2H-TaS2 (P63/mmc) by TM (remark: doubtful: it includes the strain energy of another functional's geometry) => total energy with respect to the R-3m structure -35.16 meV atom⁻¹